DFT results

AgZn2GaAl (P21/m, No. 11) / r2SCAN meta-GGA / mean Bader basin volume (Ag) 20.8 Å³ / mean Bader basin volume (Zn) 15.3 Å³ / mean Bader basin volume (Ga) 20.7 Å³ / mean Bader basin volume (Al) 12.5 Å³
MgZrRh (Pnma) / r2SCAN meta-GGA / mean Bader basin volume (Mg) 6.1 Å³ / mean Bader basin volume (Zr) 16.4 Å³ / mean Bader basin volume (Rh) 33.0 Å³
AuICl4 (C2/c, No. 15) / r²SCAN+rVV10 / mean Bader basin volume (Au) 18.8 Å³ / mean Bader basin volume (I) 42.8 Å³ / mean Bader basin volume (Cl) 28.8 Å³
Ca5LaIn3 (P63/mcm) / r2SCAN meta-GGA / mean Bader basin volume (Ca) 17.7 Å³ / mean Bader basin volume (La) 29.8 Å³ / mean Bader basin volume (In) 56.7 Å³
LaY3Se6 (P21/m, No. 11) / r²SCAN+rVV10 / mean Bader basin volume (La) 21.6 Å³ / mean Bader basin volume (Y) 15.3 Å³ / mean Bader basin volume (Se) 33.7 Å³
MgB2O4 (Pbcn) / r2SCAN meta-GGA / mean Bader basin volume (Mg) 5.2 Å³ / mean Bader basin volume (B) 1.4 Å³ / mean Bader basin volume (O) 15.0 Å³
Rb2KTlBr6 (P21/c, No. 14) / r²SCAN+rVV10 / mean Bader basin volume (Rb) 29.4 Å³ / mean Bader basin volume (K) 21.0 Å³ / mean Bader basin volume (Tl) 19.3 Å³ / mean Bader basin volume (Br) 42.7 Å³
C18H14N2O (C2/c, No. 15) / r²SCAN+rVV10 / mean Bader basin volume (C) 10.6 Å³ / mean Bader basin volume (H) 6.3 Å³ / mean Bader basin volume (O) 14.6 Å³ / mean Bader basin volume (N) 16.1 Å³
Cs2InGaS4 (Fddd, No. 70) / r²SCAN+rVV10 / mean Bader basin volume (Cs) 39.9 Å³ / mean Bader basin volume (In) 18.3 Å³ / mean Bader basin volume (Ga) 12.4 Å³ / mean Bader basin volume (S) 36.0 Å³
Ce2Co7B3 (P6/mmm, No. 191) / r2SCAN meta-GGA / mean Bader basin volume (Ce) 17.3 Å³ / mean Bader basin volume (Co) 11.6 Å³ / mean Bader basin volume (B) 8.1 Å³
Sr2InSbO6 (C2/m) / r2SCAN meta-GGA / mean Bader basin volume (Sr) 16.3 Å³ / mean Bader basin volume (In) 11.0 Å³ / mean Bader basin volume (Sb) 8.7 Å³ / mean Bader basin volume (O) 13.6 Å³
FrMgCoF6 (Imma, No. 74) / r²SCAN+U / mean Bader basin volume (Fr) 39.7 Å³ / mean Bader basin volume (Mg) 4.4 Å³ / mean Bader basin volume (Co) 7.1 Å³ / mean Bader basin volume (F) 14.4 Å³